DFT results

PBEsol+DMFT gives Ca3HfMoO7 [I4mm, no. 107] an electronic heat capacity coefficient γ of 16.70 mJ/(mol K²). DFT (r2SCAN) predicts that V2CrGa [Ama2] has an energy above hull of 31 meV/atom, a cohesive energy of 4.09 eV/atom, a states at Fermi level of 0.69 per eV per atom, an unenhanced Sommerfeld coefficient of 6.56 mJ/(mol K²) and a density of 6.67 g/cm³. PBEsol+DMFT predicts that a (11-20)-oriented surface of BaRhZn2 [R3m, no. 160] (4.4 Å film) has an electronic heat capacity coefficient γ of 4.036 mJ/(mol K²). PBEsol+DMFT predicts that VW [Pm-3m, no. 221] has an electronic heat capacity coefficient γ of 4.636 mJ/(mol K²). DFT (r2SCAN) predicts that La2FeCo3 [Cm, no. 8] has an energy above hull of 210 meV/atom, a cohesive energy of 4.36 eV/atom, a states at Fermi level of 0.61 per eV per atom, an unenhanced Sommerfeld coefficient of 8.64 mJ/(mol K²) and a density of 8.25 g/cm³. PBEsol+DMFT predicts that a (110)-oriented surface of WRh [P4/mmm, no. 123] (5.8 Å film) has an electronic heat capacity coefficient γ of 5.488 mJ/(mol K²). DFT (r2SCAN) gives Ba2Au3Sb [Fmmm] an energy above hull of 50 meV/atom, a cohesive energy of 3.71 eV/atom, a states at Fermi level of 0.32 per eV per atom, an unenhanced Sommerfeld coefficient of 4.56 mJ/(mol K²), a density of 9.11 g/cm³ and a formation energy with spin-orbit coupling of -0.890 eV/atom. r2SCAN+rVV10 gives yttrium sesquitelluride (Y2Te3) [C2/m, no. 12] a vibrational entropy (50 K) of 34.5 J/(mol K), a vibrational entropy (100 K) of 91.0 J/(mol K), a vibrational entropy (200 K) of 167.0 J/(mol K), a vibrational entropy (298 K) of 214.5 J/(mol K), a vibrational entropy (600 K) of 300.5 J/(mol K) and a vibrational entropy (1000 K) of 364.0 J/(mol K). DFT (r2SCAN) gives LaZnIn [P6_3mc, no. 186] an energy above hull of 0.0 meV/atom, a cohesive energy of 3.20 eV/atom, a states at Fermi level of 0.10 per eV per atom, an unenhanced Sommerfeld coefficient of 0.69 mJ/(mol K²) and a density of 6.85 g/cm³. PBEsol+DMFT gives Hf3FeRh2 [P4/mmm] (+1.2% biaxial strain in the (001) plane) an electronic heat capacity coefficient γ of 23.076 mJ/(mol K²). PET-OMAD-S (machine-learned potential) gives chalcopyrite MgSnP2 a lowest optical phonon at the zone centre (negative if imaginary) of 83.42 cm⁻¹, a mean linear thermal expansion coefficient at 300 K of 3.894 10⁻⁶/K, a mean Grüneisen parameter at 300 K of 0.459, a heat capacity at constant pressure at 300 K of 88.92 J/(mol K) and an entropy at 298.15 K of 114.92 J/(mol K). r2SCAN, harmonic, at constant volume predicts that Be2GeSiN4 [I-4, no. 82] has a harmonic heat capacity at 298 K by r2SCAN of 108.0 J/(mol K). DFT (r2SCAN) gives H-lanthanum borate (LaBO3) [P2_1/m, no. 11] a vibrational entropy (50 K) of 7.5 J/(mol K), a vibrational entropy (100 K) of 27.5 J/(mol K), a vibrational entropy (200 K) of 66.0 J/(mol K), a vibrational entropy (298 K) of 96.5 J/(mol K), a vibrational entropy (600 K) of 163.5 J/(mol K) and a vibrational entropy (1000 K) of 221.0 J/(mol K). DFT (r2SCAN) predicts that W2C [Pnnm] has an energy above hull of 116 meV/atom, a cohesive energy of 7.85 eV/atom, a states at Fermi level of 0.47 per eV per atom, an unenhanced Sommerfeld coefficient of 3.33 mJ/(mol K²), a density of 16.91 g/cm³ and a formation energy with spin-orbit coupling of 0.022 eV/atom. In the lab, W2C (hexagonal) shows a cohesive energy of 8.44 eV per atom (atomization energy from thermochemical data at 298 K). In the lab, W2C (phase not stated) shows a formation enthalpy of -6.3 kcal/mol (298 K, combustion calorimetry). In the lab, W2C (β) shows a density of 17.34 g/cm³ (X-ray density). DFT (r2SCAN) gives La2Pd4AuSn3 [P-4m2, no. 115] an energy above hull of 35 meV/atom, a cohesive energy of 4.55 eV/atom, a states at Fermi level of 0.60 per eV per atom, an unenhanced Sommerfeld coefficient of 14.1 mJ/(mol K²), a density of 9.32 g/cm³ and a formation energy with spin-orbit coupling of -0.799 eV/atom. DFT (r2SCAN) predicts that La3Au4Si4 [Immm, no. 71] has an energy above hull of 106 meV/atom, a cohesive energy of 4.75 eV/atom, a states at Fermi level of 0.26 per eV per atom, an unenhanced Sommerfeld coefficient of 6.8 mJ/(mol K²), a density of 9.38 g/cm³ and a formation energy with spin-orbit coupling of -0.756 eV/atom. DFT (r2SCAN) gives barium magnesium tantalate (Ba3MgTa2O9) [P-3m1, no. 164] a vibrational entropy (50 K) of 26 J/(mol K), a vibrational entropy (100 K) of 96 J/(mol K), a vibrational entropy (200 K) of 234 J/(mol K), a vibrational entropy (298 K) of 345 J/(mol K), a vibrational entropy (600 K) of 576 J/(mol K) and a vibrational entropy (1000 K) of 760 J/(mol K). r2SCAN+rVV10 predicts that amorphous In78Sn22 oxide (remark: a learned potential made the glass) has a vibrational entropy at 300 K of 2.66 k_B per atom and a zero-point energy of 61.9 meV/atom. PET-OMAD-S (machine-learned potential) predicts that hcp Mg [P63/mmc] has a mean linear thermal expansion coefficient at 300 K of 25.62 10⁻⁶/K, a mean Grüneisen parameter at 300 K of 1.568, a heat capacity at constant pressure at 300 K of 24.34 J/(mol K) and an entropy at 298.15 K of 31.41 J/(mol K). In the lab, it shows a linear thermal expansion coefficient of 24.8 10⁻⁶/K (hcp, polycrystal, 298 K), a Grüneisen parameter of 1.46 (at normal volume (V/V0 = 1)), a heat capacity of 24.89 J/(mol K) (hcp, 298.15 K) and a standard entropy of 32.7 J/(mol K) (hcp, 298 K). PBEsol+DMFT gives manganese monosilicide (MnSi) [Pm-3m, no. 221] an electronic heat capacity coefficient γ of 6.276 mJ/(mol K²). As measured, MnSi (P213) has a Sommerfeld coefficient of 36 mJ/(mol K²) (from C/T extrapolated to 0 K). r2SCAN+rVV10 predicts that La4GaSbO [Cmcm, no. 63] has an energy above hull of 65 meV/atom, a cohesive energy of 5.16 eV/atom, a states at Fermi level of 0.66 per eV per atom, an unenhanced Sommerfeld coefficient of 10.99 mJ/(mol K²), a density of 6.40 g/cm³ and a formation energy with spin-orbit coupling of -1.506 eV/atom. DFT (r2SCAN) gives MgHgSi2As4 [I-4, no. 82] a lowest optical phonon at the zone centre (negative if imaginary) of 47.84 cm⁻¹, a mean linear thermal expansion coefficient at 300 K of 5.703 10⁻⁶/K, a mean Grüneisen parameter at 300 K of 0.731, a heat capacity at constant pressure at 300 K of 180.40 J/(mol K) and an entropy at 298.15 K of 255.52 J/(mol K). DFT (r2SCAN) gives Cs2DyNp3O12 [R-3m, no. 166] (remark: 4f levels left out) an energy above hull of 9 meV/atom, a states at Fermi level of 0.75 per eV per atom, an unenhanced Sommerfeld coefficient of 31.9 mJ/(mol K²), a density of 6.51 g/cm³ and a net moment without 4f moments of 2 μB per formula unit. a learned potential, harmonic, at constant volume, without any electrons' part, on a structure that the potential relaxed and DFT didn't predicts that GdZnSi [P-6m2, no. 187] has a harmonic heat capacity at 298 K by a learned potential of 69.3 J/(mol K). DFT (r2SCAN) predicts that CaLa2In3 [P-3m1] has an energy above hull of 11 meV/atom, a cohesive energy of 3.48 eV/atom, a states at Fermi level of 0.58 per eV per atom, an unenhanced Sommerfeld coefficient of 8.16 mJ/(mol K²) and a density of 6.06 g/cm³. r2SCAN+rVV10 predicts that C8H7BrO [Cc, no. 9] has an isochoric heat capacity (50 K) of 48 J/(mol K), an isochoric heat capacity (100 K) of 78 J/(mol K), an isochoric heat capacity (200 K) of 124 J/(mol K), an isochoric heat capacity (298 K) of 165 J/(mol K), an isochoric heat capacity (600 K) of 265 J/(mol K) and an isochoric heat capacity (1000 K) of 332 J/(mol K). harmonic phonons in HSE06 (with PBEsol+U's Born charges) predicts that Ge2VO6 [P4_2/mnm, no. 136] (element: Ge) has a ratio of the lowest phonon gap's upper edge to its lower (1 if there is no gap) by HSE06 of 1, a zero-point energy by HSE06 of 82.9 meV per atom, a vibrational entropy at 298 K by HSE06 of 121.5 J/(mol K), a harmonic heat capacity at 298 K by HSE06 of 153.0 J/(mol K), a mean frequency of Ge's vibrations by HSE06 of 277 cm⁻¹ and a mean force constant of Ge by HSE06 of 406 N/m. DFT (r2SCAN) gives pentaniobium trisilicide (Nb5Si3) [I4/mcm, no. 140] an isochoric heat capacity (50 K) of 26.4 J/(mol K), an isochoric heat capacity (100 K) of 91.2 J/(mol K), an isochoric heat capacity (200 K) of 155.2 J/(mol K), an isochoric heat capacity (298 K) of 176.8 J/(mol K), an isochoric heat capacity (600 K) of 193.6 J/(mol K) and an isochoric heat capacity (1000 K) of 197.6 J/(mol K). In experiments on it, the heat capacity is 181.4 J/(mol K) (298.15 K). DFT (r2SCAN) predicts that VMo3Rh6 [P2_1/m, no. 11] has an energy above hull of 19 meV/atom, a cohesive energy of 5.69 eV/atom, a states at Fermi level of 0.68 per eV per atom, an unenhanced Sommerfeld coefficient of 16.0 mJ/(mol K²) and a density of 11.26 g/cm³. PBEsol+DMFT predicts that the (100) surface of Ru3Al2B2 [Cmmm] (4.5 Å film) has an electronic heat capacity coefficient γ of 16.849 mJ/(mol K²). PBEsol+DMFT gives CaNiS2 [Cmcm, no. 63] an electronic heat capacity coefficient γ of 5.132 mJ/(mol K²). DFT (r2SCAN) predicts that Nb10C7 [C2/m] has an energy above hull of 48 meV/atom, a cohesive energy of 7.53 eV/atom, a states at Fermi level of 0.34 per eV per atom, an unenhanced Sommerfeld coefficient of 13.6 mJ/(mol K²) and a density of 7.60 g/cm³.